Compound; Symmetry; Case; Theory; Remark; Result
HgSnS; P21/m; electrons; r2SCAN+SOC; The undoped crystal's own electrons and holes change the coefficient by 10 μV/K or more up to 10²⁰ per cm³ at 300 K, up to 10²⁰ at 600 K and up to 10²⁰ at 900 K, and the second set's often at heavier doping and lower temperature too. Those values, of which some even have their sign reversed, hang on the overlap, and on giving electrons and holes the same relaxation time. r2SCAN can close a real gap. HSE06 gives these bands no gap; "Seebeck coefficient at 600 K (doping 1e+18 per cm³) 48 μV/K; Seebeck coefficient at 600 K (doping 1e+19 per cm³) 43 μV/K; Seebeck coefficient at 600 K (doping 1e+20 per cm³) -18 μV/K; Seebeck coefficient at 600 K (doping 1e+21 per cm³) -71 μV/K"
Sm2BiO2; I4/mmm; -; r2SCAN; -; "quadrupole coupling size (O) 0.568 MHz; highest NQR line (O) 0.170 MHz"
RbK2ScBr6; R3; -; PBEsol; -; "elastic constant C33 14.64 GPa; elastic constant C44 6.66 GPa; Poisson's ratio (Hill average) 0.347; longitudinal speed of sound in a polycrystal 2.564 km/s; transverse speed of sound in a polycrystal 1.240 km/s; elastic Debye temperature 124.7 K"
LiAg2RhBr6; R3; -; r2SCAN+rVV10; -; distance to the next valence band 0.00 eV
manganese monogermanide (MnGe); C2/m; -; r2SCAN; -; states at the Fermi level 0.33 per eV per atom
GeSbF5; P1; -; r2SCAN and r2SCAN+rVV10; signs depend on the cell's orientation; "Pockels coefficient (r13) -1.10 pm/V; Pockels coefficient (r43) 0.99 pm/V; Pockels coefficient (r41) 0.52 pm/V; Pockels coefficient (r52) -0.50 pm/V; Pockels coefficient (r23) 0.31 pm/V; Pockels coefficient (r63) -0.14 pm/V"
ErCo(CN)6·4H2O; Cmcm; -; r2SCAN+rVV10; -; "elastic constant (C44) 26.2 GPa; elastic constant (C55) 17.5 GPa; elastic constant (C66) 12.1 GPa"
orthorhombic inverse perovskite Sr3SiO(010) with a matlockite-type barium hydride chloride (001) overlayer; -; -; r2SCAN+rVV10 with HSE06 band edges; -; "valence offset (film less substrate) -4.40 eV; conduction offset (film less substrate) -0.65 eV"
Au2SbAsTe2; Cc; temperature: 600, bands: hse06, carriers: electrons, doping: 19; perturbation theory (r2SCAN); -; electronic permittivity, as AMSET was given it 34.0
Y2TaPdS6; P21/c; -; r2SCAN+rVV10; -; formation energy -1.57 eV per atom
CaSnS3; R-3; -; r2SCAN; -; "mean Bader charge (Ca) 1.54 e; mean Bader charge (Sn) 1.74 e; mean Bader charge (S) -1.09 e"
Ca4Ni3C5; C2/m; -; r2SCAN+SOC; The undoped crystal's own electrons and holes change the coefficient by 10 μV/K or more up to 10²¹ per cm³ at 300 K, up to 10²¹ at 600 K and up to 10²¹ at 900 K, and the second set's often at heavier doping and lower temperature too. Those values, of which some even have their sign reversed, hang on the overlap, and on giving electrons and holes the same relaxation time. r2SCAN can close a real gap. HSE06 gives these bands no gap; "undoped Seebeck coefficient (third, 300 K) -29 μV/K; undoped Seebeck coefficient (third, 600 K) -56 μV/K; undoped Seebeck coefficient (third, 900 K) -78 μV/K"
Cu4Te5O12Cl4; P4/n; -; HSE06; -; "calculated least direct gap 3.61 eV; calculated band gap with spin-orbit coupling 3.60 eV"
Ag2CdSiSeS3; Cm; -; r2SCAN; signs depend on the cell's orientation; "piezoelectric stress coefficient (e31) 0.25 C/m²; piezoelectric stress coefficient (e32) -0.27 C/m²; piezoelectric stress coefficient (e33) -0.01 C/m²; piezoelectric stress coefficient (e35) 0.02 C/m²"
Ca2RhTiO6; P21/c; at 600 K; r2SCAN; -; "lattice thermal conductivity within one 100 nm grain (a) 2.7 W/(m K); lattice thermal conductivity within one 100 nm grain (b) 2.8 W/(m K); lattice thermal conductivity within one 100 nm grain (c) 3.0 W/(m K)"
Eu3GaSn2Sb; Cmce; -; PBE+U; -; largest spin moment on one atom 6.760 μB
NiFeSe2; P-4m2; -; r2SCAN-L; not the ground state; "density of states within about 0.2 eV of the Fermi level 0.960 states/eV per atom; mean Fermi velocity 2.720 10⁵ m/s; spin polarisation near the Fermi level 3.31 %; largest spin moment on one atom 2.735 μB"
tungsten diphosphide (WP2); Cmc21; -; mBEEF; -; density of states within about 0.4 eV of the Fermi level 0.170 states/eV per atom
ordered Sc0.5Ga0.5N; R-3m; -; PBEsol; -; volume 10.3 Å³ per atom
Na9Li4Fe3Zr3Ti5O27; P3; -; r2SCAN; -; energy above competing phases 69 meV/atom
Fr2C2O4·H2O; C2/c; -; r2SCAN; -; "field gradient Vzz (C) 3.73 ×10²¹ V/m²; field gradient's asymmetry (C) 0.21"
HfZrFeRu; F-43m; -; r2SCAN; -; "electrons per atom (filled shells, Hf 5d) 3.0; band centre from the Fermi level (filled shells, Hf 5d) -2.49 eV; electrons per atom (filled shells, Zr 4d) 3.0; band centre from the Fermi level (filled shells, Zr 4d) -2.53 eV; electrons per atom (filled shells, Fe 3d) 6.9; band centre from the Fermi level (filled shells, Fe 3d) -1.50 eV"
YAg2SbS4; P2/m; -; r2SCAN+SOC; The undoped crystal's own electrons and holes change the coefficient by 10 μV/K or more up to 10¹⁸ per cm³ at 600 K and up to 10¹⁹ at 900 K, and the second set's often at heavier doping and lower temperature too. Those values hang on the gap, and on giving electrons and holes the same relaxation time. r2SCAN usually makes a gap too narrow. HSE06 gives these bands a gap of 0.79 eV; "undoped Seebeck coefficient (best conducting, 300 K) 506 μV/K; undoped Seebeck coefficient (best conducting, 600 K) 267 μV/K; undoped Seebeck coefficient (best conducting, 900 K) 161 μV/K; undoped Seebeck coefficient (second, 300 K) -689 μV/K; undoped Seebeck coefficient (second, 600 K) -302 μV/K; undoped Seebeck coefficient (second, 900 K) -174 μV/K"
CrGeSe3; R-3; -; r2SCAN+rVV10; -; bulk modulus 38 GPa